Within r2SCAN+rVV10, InTa₄Te₈ (No. 216) is found to have a slope of ln(magnetic moment) vs. ln(volume) of 4.85 and a bulk modulus (K) of 65.9 GPa.
Ni₅PdS₈ (No. 216) was studied in DFT (r2SCAN), where its slope of ln(magnetic moment) vs. ln(volume) equals 11.7 and its bulk modulus (K) equals 108 GPa.
Hf₃MnFe₂ (No. 123) was studied in DFT (r2SCAN), where its slope of ln(magnetic moment) vs. ln(volume) equals 2.39 and its bulk modulus (K) equals 120 GPa.
Within DFT (r2SCAN), BaLaMnS₄ (No. 63) is found to have a slope of ln(magnetic moment) vs. ln(volume) of 0.30 and a bulk modulus (K) of 66.7 GPa.
Within DFT (r2SCAN), CuAl2CrTi2S8 (Cm) is found to have a slope of ln(magnetic moment) vs. ln(volume) of 0.75 and a bulk modulus (K) of 95.4 GPa.
SrCaBi (P4/nmm) was studied in r2SCAN+rVV10, where its slope of ln(magnetic moment) vs. ln(volume) equals -0.11 and its bulk modulus (K) equals 31.7 GPa.
Sc₄Co₃Cu (No. 123) was studied in DFT (r2SCAN), where its slope of ln(magnetic moment) vs. ln(volume) equals 1.79 and its bulk modulus (K) equals 98.9 GPa.
Within DFT (r2SCAN), MoMn₃B₄ (No. 6) is found to have a slope of ln(magnetic moment) vs. ln(volume) of 1.31 and a bulk modulus (K) of 239 GPa.
Within DFT (r2SCAN), Mo₂CrGa (No. 40) is found to have a slope of ln(magnetic moment) vs. ln(volume) of 4.62 and a bulk modulus (K) of 188 GPa.
Ti₄VMn₅ (No. 123) was studied in DFT (r2SCAN), where its slope of ln(magnetic moment) vs. ln(volume) equals 3.24 and its bulk modulus (K) equals 84.8 GPa.
Within DFT (r2SCAN), VPd₄Au₃ (No. 139) is found to have a slope of ln(magnetic moment) vs. ln(volume) of 1.27 and a bulk modulus (K) of 166 GPa.
FeGa (No. 166) was studied in DFT (r2SCAN), where its slope of ln(magnetic moment) vs. ln(volume) equals 0.58 and its bulk modulus (K) equals 132 GPa.
holmium nickelate (HoNiO₃) (No. 62) was studied in r2SCAN+U (remark: 4f moments left out), where its slope of ln(magnetic moment) vs. ln(volume) equals 1.16 and its bulk modulus (K) equals 192 GPa.
Within r2SCAN+rVV10, MnCr₄Te₈ (No. 166) is found to have a slope of ln(magnetic moment) vs. ln(volume) of 0.42 and a bulk modulus (K) of 41.0 GPa.
Within DFT (r2SCAN), VRhPd (No. 107) is found to have a slope of ln(magnetic moment) vs. ln(volume) of 3.56 and a bulk modulus (K) of 199 GPa.
MnIr₅ (No. 65) was studied in DFT (r2SCAN), where its slope of ln(magnetic moment) vs. ln(volume) equals 1.61 and its bulk modulus (K) equals 306 GPa.